## ZnAs2 (space group P21/c)
r²SCAN results
cell volume (Z = 8): 559.2 Å³

## RbNaSe (space group P4/nmm)
HSE results
cell volume (Z = 2): 187.6 Å³